At the PBEsol level, monoclinic Pt2Pd2Sn (C2/m) shows a volume of the conventional unit cell of 156.6 Å³, a number of atoms in the cell of 10 and a volume per atom of 15.66 Å³. At the r2SCAN+U level, monoclinic Cs2CrTiCl6 (P2/c) shows a volume of the conventional unit cell of 578.6 Å³ and a number of formula units Z of 2. According to PBEsol, tetragonal Sc2Ru4GaIn (P4/mmm) has a volume of the conventional unit cell of 122.5 Å³ and a number of formula units Z of 1. At the PBE level, La2O3 (R-3c) shows a volume of the conventional unit cell (hexagonal axes) of 537.0 Å³ and a number of atoms in the cell of 30. At the rev-vdW-DF2 level, tetragonal ZrTa2Nb3 (P4/mmm) shows a volume of the conventional unit cell (6 atoms) of 111.7 Å³. According to revPBE+D3, orthorhombic SmBiW2O9 (Pnma) has a volume of the conventional unit cell of 745.2 Å³ and a number of formula units Z of 4. According to MEAM (force field), tetragonal Pt5Cu (P4/mmm) has a volume of the conventional unit cell of 87.18 Å³, a number of atoms in the cell of 6 and a volume per atom of 14.53 Å³. At the r²SCAN level, tetragonal Au2CdSnTe4 (I-42m) shows a volume of the conventional unit cell (Z = 2) of 532.4 Å³ and a volume per atom of 33.28 Å³.